Calculated properties

Compound	Symmetry	Method	Result
orthorhombic Co1 Fe1 Ir2	No. 59	PBEsol+SOC	N(E) within ~0.2 eV of EF 1.260 states/eV per atom; largest local magnetic moment (spin contribution) 1.899 Bohr magnetons; largest absolute orbital contribution to an atom's magnetic moment 0.097 Bohr magnetons
tetragonal Al1 Sc1 Si1	No. 109	PBEsol	N(E) within ~0.2 eV of EF 0.214 states/eV per atom; Voigt–Reuss–Hill shear modulus 45.18 GPa; aggregate Young's modulus Y (VRH) 116.8 GPa; c11 142.8 GPa; c12 59.54 GPa; c13 69.73 GPa